Computed values

* Al2AsP (P-4m2): rSCAN conventional cell volume 86.59 Å³, number of formula units Z 1
* eriochalcite (CuCl2·2H2O): r²SCAN+rVV10 conventional cell volume (18 atoms) 213.7 Å³
* SnGeSeTe (Pm): rVV10 conventional cell volume 237.7 Å³, number of formula units Z 2
* WC-type niobium mononitride: r²SCAN conventional cell volume 21.72 Å³, number of atoms in the cell 2
* ordered Ba0.75Sr0.25O (Pm-3m): GGA-PBEsol conventional cell volume (8 atoms) 158.6 Å³
* MgZn4Se4Te (Imm2): PET-OMat-S (machine-learned potential) conventional cell volume 508.9 Å³, number of formula units Z 2, volume per atom 25.44 Å³
* BaCa3Se4 (barium calcium selenide) (Cmmm): GGA-PBEsol conventional cell volume 445.5 Å³, number of formula units Z 2, volume per atom 27.85 Å³
* intermetallic Hf3NbRh2 (P4/mmm): PET-MAD-S 1.6 (machine-learned potential) conventional cell volume 108.8 Å³, number of atoms in the cell 6
* Hg2BeSeTe2 (P3m1): GGA-PBEsol conventional cell volume 171.3 Å³, number of formula units Z 1
* Cs7SbTe2 (Cmc21): r²SCAN+rVV10 conventional cell volume 2199 Å³, number of atoms in the cell 40
* Tl2SeCl6 (Fm-3m): r²SCAN+rVV10 conventional cell volume 935.3 Å³, number of atoms in the cell 36
* CoPdSi2 (cobalt palladium silicide) (P2_1): MACE-MPA-0 (machine-learned potential) conventional cell volume 98.81 Å³, number of atoms in the cell 8
* Co2Ti3Ge4 (cobalt titanium germanide) (C2/m): r²SCAN conventional cell volume (Z = 2) 262.8 Å³
* tungsten trisulphide (WS3) (P4/nmm): GGA-PBEsol conventional cell volume (Z = 2) 231.9 Å³, volume per atom 28.99 Å³
* ZrMoC2 (P4/mmm): PET-OMAD-S (machine-learned potential) conventional cell volume 45.25 Å³, number of formula units Z 1
* BiSb7Te12 (C2/m): HSE06+D3 conventional cell volume (80 atoms) 2448 Å³
* intermetallic MgRhCu2 (P4/mmm): DFT-LDA conventional cell volume (4 atoms) 50.69 Å³, volume per atom 12.67 Å³
* 1T-SnSe2 (P-3m1): PBE+D3(BJ) conventional cell volume (3 atoms) 76.79 Å³
* SmThN2Cl (P3m1): r²SCAN conventional cell volume 99.95 Å³, number of atoms in the cell 5
* GaAlN2 (P3m1): SCAN conventional cell volume 44.24 Å³, number of formula units Z 1
* intermetallic Y2Fe12Co5 (R-3m): r²SCAN conventional cell volume (hexagonal axes) 769.5 Å³, number of atoms in the cell 57
* mullite-type GdMn2O5: r²SCAN+U conventional cell volume 358.4 Å³, number of atoms in the cell 32
* intermetallic AuNiSn4 (I-4m2): SevenNet-l3i5 (machine-learned potential) conventional cell volume 281.7 Å³, number of atoms in the cell 12
* PTO (PbTiO3) (Amm2): GGA-PBEsol conventional cell volume 123.5 Å³, number of atoms in the cell 10